Calculated properties

r²SCAN run on Sr2Pt4SnSb3 (P-4m2, No. 115), Mössbauer hyperfine parameters of 121Sb finished: mean isomer shift against InSb = 1.19 mm/s
r²SCAN run on SmCuSb2 (P4/nmm, No. 129), Mössbauer hyperfine parameters of 121Sb finished: mean isomer shift against InSb = 0.20 mm/s
r²SCAN run on La2YRh4Sb3 (P-4m2, No. 115), Mössbauer hyperfine parameters of 121Sb finished: mean isomer shift against InSb = 2.25 mm/s